Simulation summary

- RuPt₆Ag₃ (P3m1): MACE-MPA-0 (machine-learned potential) mean atomic volume 16.0 Å^3/atom
- orthorhombic perovskite YCoO₃: r²SCAN+U conduction-band effective mass 1.40 m₀